Computed values

[r2SCAN] Cu2CaF6 in C2/m, #12: elastic stiffness C44 = 29.5 GPa, elastic stiffness C55 = 26.2 GPa, elastic stiffness C66 = 7.4 GPa, elastic stiffness C15 = 1.4 GPa, elastic stiffness C25 = 11.4 GPa, elastic stiffness C35 = -5.1 GPa